DFT results

[HSEsol] tetragonal As4CdSi2Zn in I-42m: volume of the conventional unit cell = 355.0 Å³, number of formula units Z = 2
[LAK] tetragonal P2Zn3: cell volume = 758.4 Å³, number of formula units Z = 8
[r²SCAN] tetragonal CrV8 in I4/mmm: unit cell volume = 234.2 Å³, number of atoms in the cell = 18
[r2SCAN+rVV10] monoclinic I3IrLaY2 in P21/m: unit-cell volume = 459.6 Å³, number of atoms in the cell = 14, volume per atom = 32.83 Å³